{"compound": "Hf5 N6 Nb1", "space_group": "C2/m, #12", "method": "r²SCAN", "Hf 5d contribution to N(EF) in states per eV per Hf atom": 0.39, "Nb 4d contribution to N(EF) in states per eV per Nb atom": 0.47, "N 2p contribution to N(EF) in states per eV per N atom": 0.088}
{"compound": "Pt7Ga2Sn", "space_group": "I4/mmm", "method": "r²SCAN", "Pt 5d contribution to N(EF) in states per eV per Pt atom": 0.26, "Ga 4s contribution to N(EF) in states per eV per Ga atom": 0.039, "Ga 4p contribution to N(EF) in states per eV per Ga atom": 0.14, "Sn 5s contribution to N(EF) in states per eV per Sn atom": 0.054, "Sn 5p contribution to N(EF) in states per eV per Sn atom": 0.19}
{"compound": "Ce2 H1 N5 W2", "space_group": "Amm2, #38", "method": "r²SCAN", "Ce 5d contribution to N(EF) in states per eV per Ce atom": 0.13, "Ce 4f contribution to N(EF) in states per eV per Ce atom": 2.11, "W 5d contribution to N(EF) in states per eV per W atom": 0.54, "N 2p contribution to N(EF) in states per eV per N atom": 0.10, "H 1s contribution to N(EF) in states per eV per H atom": 0.011}
{"compound": "Ag1 Fe1 La4", "space_group": "C2/c, #15", "method": "r²SCAN", "La 5d contribution to N(EF) in states per eV per La atom": 0.84, "La 4f contribution to N(EF) in states per eV per La atom": 0.089, "Fe 3d contribution to N(EF) in states per eV per Fe atom": 0.60, "Ag 4d contribution to N(EF) in states per eV per Ag atom": 0.055}
{"compound": "CaZn2Si2", "space_group": "I4/mmm", "method": "r²SCAN", "Ca 3d contribution to N(EF) in states per eV per Ca atom": 0.14, "Zn 3d contribution to N(EF) in states per eV per Zn atom": 0.008, "Si 3p contribution to N(EF) in states per eV per Si atom": 0.16}
{"compound": "CoTi2Te4", "space_group": "C2/m", "method": "r²SCAN", "Co 3d contribution to N(EF) in states per eV per Co atom": 0.21, "Ti 3d contribution to N(EF) in states per eV per Ti atom": 1.34, "Te 5s contribution to N(EF) in states per eV per Te atom": 0.017, "Te 5p contribution to N(EF) in states per eV per Te atom": 0.17}
{"compound": "H7 Mg1 Nd1 Ni4", "space_group": "F-43m, #216", "method": "r²SCAN", "Nd 5d contribution to N(EF) in states per eV per Nd atom": 0.41, "Ni 3d contribution to N(EF) in states per eV per Ni atom": 0.86, "H 1s contribution to N(EF) in states per eV per H atom": 0.071}
{"compound": "Ca2Ru2B2C", "space_group": "C2/m", "method": "r²SCAN", "Ca 3d contribution to N(EF) in states per eV per Ca atom": 0.45, "Ru 4d contribution to N(EF) in states per eV per Ru atom": 0.83, "B 2p contribution to N(EF) in states per eV per B atom": 0.35, "C 2p contribution to N(EF) in states per eV per C atom": 0.26}
{"compound": "Fe1 Ir1 Sr2", "space_group": "R3m, #160", "method": "r²SCAN+rVV10", "Sr 4d contribution to N(EF) in states per eV per Sr atom": 0.43, "Fe 3d contribution to N(EF) in states per eV per Fe atom": 0.49, "Ir 5d contribution to N(EF) in states per eV per Ir atom": 0.25}
{"compound": "FePt9Zn2", "space_group": "P4/mmm", "method": "r²SCAN", "Fe 3d contribution to N(EF) in states per eV per Fe atom": 0.41, "Pt 5d contribution to N(EF) in states per eV per Pt atom": 0.80, "Zn 3d contribution to N(EF) in states per eV per Zn atom": 0.016}
{"compound": "S3 Ti1 Y1", "space_group": "P2_1/c, #14", "method": "r²SCAN", "Y 4d contribution to N(EF) in states per eV per Y atom": 0.011, "Ti 3d contribution to N(EF) in states per eV per Ti atom": 0.15, "S 3p contribution to N(EF) in states per eV per S atom": 0.011}
{"compound": "Ca3AuSb2", "space_group": "Pnma", "method": "r²SCAN+rVV10", "Ca 3d contribution to N(EF) in states per eV per Ca atom": 0.31, "Au 5d contribution to N(EF) in states per eV per Au atom": 0.041, "Sb 5s contribution to N(EF) in states per eV per Sb atom": 0.009, "Sb 5p contribution to N(EF) in states per eV per Sb atom": 0.14}
{"compound": "Ba1 Ga1 Sn3", "space_group": "I4mm, #107", "method": "r²SCAN", "Ba 5d contribution to N(EF) in states per eV per Ba atom": 0.29, "Ga 4s contribution to N(EF) in states per eV per Ga atom": 0.083, "Ga 4p contribution to N(EF) in states per eV per Ga atom": 0.17, "Sn 5s contribution to N(EF) in states per eV per Sn atom": 0.061, "Sn 5p contribution to N(EF) in states per eV per Sn atom": 0.34}
{"compound": "Pd5 Pt1 Zn6", "space_group": "Immm, #71", "method": "r²SCAN", "Pd 4d contribution to N(EF) in states per eV per Pd atom": 0.19, "Pt 5d contribution to N(EF) in states per eV per Pt atom": 0.22, "Zn 3d contribution to N(EF) in states per eV per Zn atom": 0.007}
{"compound": "In1 Rh2 Si1", "space_group": "Cmcm, #63", "method": "r²SCAN", "Rh 4d contribution to N(EF) in states per eV per Rh atom": 0.35, "In 5s contribution to N(EF) in states per eV per In atom": 0.021, "In 5p contribution to N(EF) in states per eV per In atom": 0.19, "Si 3p contribution to N(EF) in states per eV per Si atom": 0.17}
{"compound": "Cr3S4", "space_group": "P63/m", "method": "r²SCAN", "Cr 3d contribution to N(EF) in states per eV per Cr atom": 0.74, "S 3p contribution to N(EF) in states per eV per S atom": 0.18}
{"compound": "Ge2 Pd3 Sc1", "space_group": "C2/m, #12", "method": "r²SCAN", "Sc 3d contribution to N(EF) in states per eV per Sc atom": 0.87, "Pd 4d contribution to N(EF) in states per eV per Pd atom": 0.31, "Ge 4s contribution to N(EF) in states per eV per Ge atom": 0.040, "Ge 4p contribution to N(EF) in states per eV per Ge atom": 0.48}
{"compound": "Fe1 Ga1 Zr1", "space_group": "Imma, #74", "method": "r²SCAN", "Zr 4d contribution to N(EF) in states per eV per Zr atom": 0.74, "Fe 3d contribution to N(EF) in states per eV per Fe atom": 0.70, "Ga 4s contribution to N(EF) in states per eV per Ga atom": 0.027, "Ga 4p contribution to N(EF) in states per eV per Ga atom": 0.18}
{"compound": "Sc2 Ti1 Zn6", "space_group": "P6/mmm, #191", "method": "r²SCAN", "Sc 3d contribution to N(EF) in states per eV per Sc atom": 1.10, "Ti 3d contribution to N(EF) in states per eV per Ti atom": 1.18, "Zn 3d contribution to N(EF) in states per eV per Zn atom": 0.015}
{"compound": "Au4 Ga4 Rb1", "space_group": "I4/m, #87", "method": "r²SCAN", "Au 5d contribution to N(EF) in states per eV per Au atom": 0.041, "Ga 4s contribution to N(EF) in states per eV per Ga atom": 0.023, "Ga 4p contribution to N(EF) in states per eV per Ga atom": 0.25}
{"compound": "Ruddlesden-Popper Ba2RuO4", "method": "r²SCAN", "Ba 5d contribution to N(EF) in states per eV per Ba atom": 0.044, "Ru 4d contribution to N(EF) in states per eV per Ru atom": 1.29, "O 2p contribution to N(EF) in states per eV per O atom": 0.14}
{"compound": "NbFe5", "space_group": "F-43m", "method": "r²SCAN", "Nb 4d contribution to N(EF) in states per eV per Nb atom": 0.65, "Fe 3d contribution to N(EF) in states per eV per Fe atom": 0.48}
{"compound": "Mo1 Ru2 V5", "space_group": "I4/mmm, #139", "method": "r²SCAN", "V 3d contribution to N(EF) in states per eV per V atom": 0.67, "Mo 4d contribution to N(EF) in states per eV per Mo atom": 0.56, "Ru 4d contribution to N(EF) in states per eV per Ru atom": 0.40}
{"compound": "In2 Zn4 Zr3", "space_group": "C2/m, #12", "method": "r²SCAN", "Zr 4d contribution to N(EF) in states per eV per Zr atom": 0.98, "Zn 3d contribution to N(EF) in states per eV per Zn atom": 0.013, "In 5s contribution to N(EF) in states per eV per In atom": 0.007, "In 5p contribution to N(EF) in states per eV per In atom": 0.14}
{"compound": "Ho8Rh5C12", "space_group": "C2/m", "method": "r²SCAN", "Ho 5d contribution to N(EF) in states per eV per Ho atom": 0.21, "Rh 4d contribution to N(EF) in states per eV per Rh atom": 0.24, "C 2p contribution to N(EF) in states per eV per C atom": 0.11}
{"compound": "Ba1 K8 Te6", "space_group": "I-42m, #121", "method": "r²SCAN+rVV10", "Ba 5d contribution to N(EF) in states per eV per Ba atom": 0.13, "Te 5s contribution to N(EF) in states per eV per Te atom": 0.005, "Te 5p contribution to N(EF) in states per eV per Te atom": 0.69}
{"compound": "Hf1 Nb1", "space_group": "P4/nmm, #129", "method": "r²SCAN", "Hf 5d contribution to N(EF) in states per eV per Hf atom": 1.27, "Nb 4d contribution to N(EF) in states per eV per Nb atom": 1.12}
{"compound": "Hf6NiTe2", "space_group": "P-62m", "method": "r²SCAN", "Hf 5d contribution to N(EF) in states per eV per Hf atom": 0.54, "Ni 3d contribution to N(EF) in states per eV per Ni atom": 0.35, "Te 5s contribution to N(EF) in states per eV per Te atom": 0.011, "Te 5p contribution to N(EF) in states per eV per Te atom": 0.031}
{"compound": "WPt8", "space_group": "I4/mmm", "method": "r²SCAN", "W 5d contribution to N(EF) in states per eV per W atom": 0.54, "Pt 5d contribution to N(EF) in states per eV per Pt atom": 0.82}
{"compound": "Li1 O8", "space_group": "P2/m, #10", "method": "r²SCAN+rVV10", "O 2p contribution to N(EF) in states per eV per O atom": 0.15}
{"compound": "Nb4 Tc5 Ti1", "space_group": "P4/mmm, #123", "method": "r²SCAN", "Ti 3d contribution to N(EF) in states per eV per Ti atom": 0.21, "Nb 4d contribution to N(EF) in states per eV per Nb atom": 0.18, "Tc 4d contribution to N(EF) in states per eV per Tc atom": 0.24}
{"compound": "S2 Se1 Y4 Zn1", "space_group": "P2/m, #10", "method": "r²SCAN", "Y 4d contribution to N(EF) in states per eV per Y atom": 0.54, "Zn 3d contribution to N(EF) in states per eV per Zn atom": 0.010, "Se 4p contribution to N(EF) in states per eV per Se atom": 0.064, "S 3p contribution to N(EF) in states per eV per S atom": 0.075}